* ordered BaTe0.25Se0.75 in Pm-3m, No. 221: PET-OMAD-S (machine-learned potential) Hill-averaged shear modulus GH 19.09 GPa, Hill-averaged Young's modulus 48.62 GPa, Γ-point frequency of the computational cell's topmost phonon branch 133.0 cm^-1, energy relative to the composition-weighted average of BaSe and BaTe in their Fm-3m forms 26.38 meV/atom, VRH Poisson's ratio 0.273, vL (polycrystal) 3.461 km s⁻¹